Calculations on CaSc$_2$In$_3$ (P4/mmm) with PBEsol yield a ΔE$_f$ of -0.48 eV per atom.
With r²SCAN, we obtain for La$_3$Rh$_8$Au (R-3m) a ΔE$_f$ of -0.58 eV per atom.